DFT results

Ru2VO6 (Cmmm); DFT (LDA) (remark: doubtful: it includes the strain energy of another functional's geometry); energy relative to the P42/mnm order: 0.733 meV/atom